{"compound": "MgCdSi2P4", "space_group": "No. 82", "method": "PBEsol", "cell volume V [Å³]": 332.9, "number of formula units Z": 2}
{"compound": "Rb2PI5", "space_group": "I4mm", "method": "BLYP+D3(BJ)", "cell volume V [Å³]": 690.3, "number of atoms in the cell": 16}
{"compound": "SrCaI4 (strontium calcium iodide)", "space_group": "No. 10", "method": "r²SCAN+rVV10", "cell volume V [Å³]": 256.2, "number of formula units Z": 1}
{"compound": "Ta2CdBr6 (tantalum cadmium bromide)", "space_group": "No. 12", "method": "r²SCAN+D3(BJ)", "cell volume V [Å³]": 457.0, "number of formula units Z": 2, "volume per atom [Å³]": 25.39}
{"compound": "LaFe2GeC", "space_group": "No. 63", "method": "r²SCAN", "cell volume V (20 atoms) [Å³]": 319.2}
{"compound": "YScCdAg", "space_group": "F-43m", "method": "optB88-vdW", "cell volume V (Z = 4) [Å³]": 370.0, "volume per atom [Å³]": 23.13}
{"compound": "beta-NaS", "space_group": "P63/mmc", "method": "PBEsol", "cell volume V [Å³]": 172.6, "number of atoms in the cell": 8}
{"compound": "Y3GeTe2", "space_group": "No. 12", "method": "r²SCAN+rVV10", "cell volume V (24 atoms) [Å³]": 669.8, "volume per atom [Å³]": 27.91}
{"compound": "NdFeAuSi3 (neodymium iron gold silicide)", "space_group": "No. 187", "method": "PBE", "cell volume V (Z = 1) [Å³]": 99.02}
{"compound": "Sr2La2Sc2GeSiO12", "space_group": "No. 146", "method": "r²SCAN", "cell volume V (hexagonal axes) [Å³]": 708.0, "number of formula units Z": 3}
{"compound": "Sr2ZrSnO6", "space_group": "I4/m", "method": "AM05", "cell volume V [Å³]": 271.6, "number of formula units Z": 2}
{"compound": "La2Mg3Ge6 (lanthanum magnesium germanide)", "space_group": "No. 63", "method": "r²SCAN", "cell volume V [Å³]": 982.5, "number of atoms in the cell": 44}
{"compound": "KRb2Bi", "space_group": "F-43m", "method": "r²SCAN", "cell volume V (16 atoms) [Å³]": 692.8}
{"compound": "Pb5STe2Se2", "space_group": "Imm2", "method": "PET-OMAD-S (machine-learned potential)", "cell volume V [Å³]": 598.3, "number of formula units Z": 2}
{"compound": "Sc17Ru9Hg9", "space_group": "P4mm", "method": "MS2", "cell volume V [Å³]": 662.2, "number of atoms in the cell": 35}
{"compound": "HfZrTi2Si2 (hafnium zirconium titanium silicide)", "space_group": "No. 8", "method": "HSE06", "cell volume V [Å³]": 206.3, "number of atoms in the cell": 12}
{"compound": "Sr4GeSeBr2", "space_group": "No. 10", "method": "PBEsol", "cell volume V (Z = 1) [Å³]": 259.0}
{"compound": "spinel magnesium cobaltite", "method": "PBEsol", "cell volume V [Å³]": 529.7, "number of formula units Z": 8}
{"compound": "hcp rhenium", "method": "PBEsol", "cell volume V [Å³]": 29.08, "number of atoms in the cell": 2}
{"compound": "AsInPbCl6", "space_group": "No. 149", "method": "SevenNet-0 (machine-learned potential)", "cell volume V (9 atoms) [Å³]": 299.4, "volume per atom [Å³]": 33.26}
{"compound": "aluminium nitride (AlN)", "method": "PBE", "cell volume V [Å³]": 42.82, "number of formula units Z": 2}
{"compound": "MgMnF4 (magnesium manganese fluoride)", "space_group": "No. 65", "method": "PBE", "cell volume V [Å³]": 149.4, "number of atoms in the cell": 12}
{"compound": "Ni12Ga7GeAs4", "space_group": "No. 1", "method": "r²SCAN", "cell volume V [Å³]": 319.4, "number of formula units Z": 1}
{"compound": "Rb2Ag(CO3)2", "space_group": "No. 12", "method": "r²SCAN", "cell volume V [Å³]": 351.3, "number of atoms in the cell": 22, "volume per atom [Å³]": 15.97}
{"compound": "Ti2Pt", "space_group": "I4/mmm", "method": "HSE06", "cell volume V (Z = 2) [Å³]": 94.49}
{"compound": "BaSrGe4O6", "space_group": "No. 38", "method": "PBEsol", "cell volume V [Å³]": 407.6, "number of atoms in the cell": 24, "volume per atom [Å³]": 16.98}
{"compound": "elemental silicon (Si)", "method": "HSE06", "cell volume V [Å³]": 160.7, "number of atoms in the cell": 8}
{"compound": "SnGe (tin germanide)", "space_group": "No. 186", "method": "PET-OMAD-S (machine-learned potential)", "cell volume V [Å³]": 114.0, "number of formula units Z": 2}
{"compound": "Ba2LaRhO6 (barium lanthanum rhodium oxide)", "space_group": "No. 225", "method": "MACE-MPA-0 (machine-learned potential)", "cell volume V (Z = 4) [Å³]": 647.0, "volume per atom [Å³]": 16.18}
{"compound": "Ba4CaS5", "space_group": "I4/mmm", "method": "PET-OMat-S+D3(BJ) (machine-learned potential)", "cell volume V [Å³]": 616.4, "number of atoms in the cell": 20}
{"compound": "bcc indium metal", "method": "PBE", "cell volume V (2 atoms) [Å³]": 55.56, "volume per atom [Å³]": 27.78}
{"compound": "TaCu intermetallic", "space_group": "No. 187", "method": "r²SCAN", "cell volume V (2 atoms) [Å³]": 30.45}